When low-temperature GeS2 in Fdd2, no. 43 (at 300 K) is calculated with r2SCAN+rVV10, the heat-carrier mean free path (median) is 9.7 nm, the median group velocity of heat-carrying phonons is 1.6 km/s and the median phonon scattering time for heat-carrying modes is 6.2 ps.